## AsHfSbZr (No. 186)
DFT-r2SCAN results
intraband plasma frequency: 2.52 eV
rms Fermi velocity ⟨v_F²⟩^(1/2): 4.53 ×10⁵ m/s
ρ0λ product: 38.3 ×10⁻¹⁶ Ω m²
plasma frequency along the direction where it is lowest: 2.22 eV
largest intraband plasma frequency: 2.66 eV
resistivity scaling figure of merit ρλ for the best axis: 34.7 ×10⁻¹⁶ Ω m²

## Sr3YSn6 (R-3c)
DFT-r2SCAN results
intraband plasma frequency: 2.06 eV
rms Fermi velocity ⟨v_F²⟩^(1/2): 3.05 ×10⁵ m/s
ρ0λ product: 39.1 ×10⁻¹⁶ Ω m²
plasma frequency along the direction where it is lowest: 1.72 eV
largest intraband plasma frequency: 2.20 eV
resistivity scaling figure of merit ρλ for the best axis: 35.8 ×10⁻¹⁶ Ω m²